First-principles data

| Compound | Symmetry | Case | Method | Result |
|---|---|---|---|---|
| B0.938Fe0.062As | F-43m | random alloy | r2SCAN | mixing energy 50.9 meV/atom; interaction parameter 1.738 eV per shared site; net spin moment 0.00 μB/atom; density 5.25 g/cm³; volume above Vegard's law -0.5 % |
| LaV0.5Rh0.5O3 | P21/c | random alloy | r2SCAN+U | mixing energy 0.9 meV/atom; interaction parameter 0.018 eV per shared site; net spin moment 0.00 μB/atom; density 7.10 g/cm³; volume above Vegard's law 0.1 % |
| CdSe0.114S0.886 | F-43m | random alloy | r2SCAN+rVV10 | mixing energy 1.6 meV/atom; interaction parameter 0.031 eV per shared site; density 4.90 g/cm³; volume above Vegard's law -0.1 % |
| Ba₂YRu₀.₇₅Ir₀.₂₅O₆ | Fm3̄m | statistically disordered mixed crystal | r2SCAN | mixing energy 0.7 meV/atom; interaction parameter 0.037 eV per shared site; density 6.65 g/cm³; volume above Vegard's law -0.1 % |
| Sr₃Si₀.₃₇₅Ge₀.₆₂₅O | Pnma | statistically disordered mixed crystal | r2SCAN+rVV10 | mixing energy 0.0 meV/atom; interaction parameter 0.000 eV per shared site; density 4.38 g/cm³; volume above Vegard's law 0.0 % |
| MgZnTe (Mg fraction 0.378) | F4̄3m | statistically disordered mixed crystal | r2SCAN+rVV10 | mixing energy 15.8 meV/atom; interaction parameter 0.134 eV per shared site; density 4.91 g/cm³; volume above Vegard's law 0.0 % |
| GdAl0.375Sc0.625O3 | Pnma | random alloy | r2SCAN | mixing energy 24.2 meV/atom; interaction parameter 0.517 eV per shared site; net spin moment 0.00 μB/atom; density 6.89 g/cm³; volume above Vegard's law 0.5 % |
| HfSTe | P3̄m1 | statistically disordered mixed crystal | r2SCAN+rVV10 | mixing energy 22.8 meV/atom; interaction parameter 0.137 eV per shared site; density 6.80 g/cm³; volume above Vegard's law 4.4 % |